Simulation summary

r²SCAN run on NdGdZn2As2O2 in P4mm finished: net magnetisation (Nd-4f moments not included) = 0.00 μB per formula unit